At the r2SCAN level, tetragonal Y₂Sc₂Ge₂N (space group I4/mmm, #139) shows a formation energy from the elements of -1.36 eV per atom.